DFT results

InVO3 (indium vanadium oxide) (Pnma), start: r²SCAN
functional: spin-polarised G0W0 from r2SCAN
E(lowest empty d) − E_CBM (G0W0, r2SCAN starting point): 0.58 eV